{"formula": "wurtzite-stannite Cu2HgSiS4", "case": "N dopant on a S site (N(S)), Wyckoff 2a (0, 0.36, 0.09), at the chemical potential limit that most favors the defect", "xc": "r²SCAN with HSE06 band edges", "remark": "further charges may be stable", "ΔE_f(q = 0) with the Fermi energy at the VBM [eV]": 2.80, "ΔE_f(q = -1) with the Fermi energy at the VBM [eV]": 3.32}